Calculated properties

Formula, Space group, Theory, Remark, Result
Ti2Pt2InBi, No. 122, GGA-PBEsol, -, volume of the conventional unit cell (24 atoms) 483.5 Å³
zinc-blende HgTe, -, PET-OMat-S (machine-learned potential), -, unit cell volume (8 atoms) 296.6 Å³
CaTiO3, No. 148, HSE, -, volume of the conventional unit cell (hexagonal axes) 361.8 Å³; number of formula units Z 6
Pd3Pt5Se8, No. 47, HSE, -, volume of the unit cell (16 atoms) 346.9 Å³
Fe5GaAl4, P4/mmm, r²SCAN, doubtful: it relaxed to a cell whose proportions differ from the given one's by over 8%, cell volume V 126.9 Å³; number of atoms in the cell 10
Ca2O2Cl3, No. 12, GGA-PBEsol, -, volume of the unit cell 303.5 Å³; number of atoms in the cell 14
MoMnPt4Al2, No. 99, GGA-PBEsol, -, conventional cell volume (8 atoms) 116.0 Å³
NbFeGe, No. 189, GGA-PBE, -, unit cell volume (9 atoms) 131.6 Å³
RbAgHfTe3, No. 11, r²SCAN+rVV10, -, unit cell volume (12 atoms) 381.4 Å³
Cs2SnF6, No. 164, WC, -, cell volume (9 atoms) 172.9 Å³
VNi2Ga, P21/m, r²SCAN, -, volume of the conventional unit cell (8 atoms) 95.04 Å³; volume per atom 11.88 Å³
rock-salt HfC, No. 225, GGA-PBE, -, unit cell volume 100.3 Å³; number of atoms in the cell 8; volume per atom 12.54 Å³
YInTe2, Pmmn, r²SCAN+rVV10, -, unit cell volume (8 atoms) 263.7 Å³
Al3BP4, P63mc, GGA-PBEsol, -, volume of the conventional unit cell (Z = 2) 287.9 Å³; volume per atom 17.99 Å³
YIn3N4, No. 8, r²SCAN, -, unit cell volume (Z = 2) 259.7 Å³
Ti6CrGa5, No. 71, GGA-PBEsol, -, unit cell volume 356.6 Å³; number of formula units Z 2
TaFePb2Si2, C2/m, GGA-PBEsol, -, conventional cell volume 220.4 Å³; number of formula units Z 2
SnPb2S3, No. 139, GGA-PBE, -, volume of the unit cell 317.8 Å³; number of atoms in the cell 12; volume per atom 26.48 Å³
NbAs2, No. 12, MACE-MPA-0 (machine-learned potential), -, volume of the unit cell 216.9 Å³; number of atoms in the cell 12
TiRh7, Fm-3m, AM05, -, volume of the conventional unit cell 431.0 Å³; number of formula units Z 4
PbCd2STe2, No. 44, HSE, -, cell volume V (Z = 2) 424.0 Å³
ZrSnO4, No. 47, HSE, -, volume of the unit cell 149.3 Å³; number of atoms in the cell 12
zinc-blende InP, -, GGA-PBEsol, -, volume of the conventional unit cell 203.1 Å³; number of atoms in the cell 8; volume per atom 25.39 Å³
PbFCl-type ZrOS, -, r²SCAN, -, cell volume V 82.68 Å³; number of atoms in the cell 6; volume per atom 13.78 Å³